{"formula": "NbTa2MnO8", "sg": "Imm2", "xc": "PET-OMat-S (machine-learned potential)", "remark": "not the ground state", "cell volume (24 atoms) [Å³]": 293.5, "volume per atom [Å³]": 12.23}
{"formula": "Ta2AlN3", "sg": "P6_3/mmc", "xc": "DFT (r2SCAN)", "cell volume [Å³]": 118.4, "number of atoms in the cell": 12}
{"formula": "Al2ZnSiN4", "sg": "Pmn2_1", "xc": "hybrid DFT (HSE06)", "cell volume [Å³]": 165.4, "number of atoms in the cell": 16}
{"formula": "BeLi2OF2", "sg": "Cmc2_1", "xc": "PBE0", "cell volume [Å³]": 213.6, "number of atoms in the cell": 24}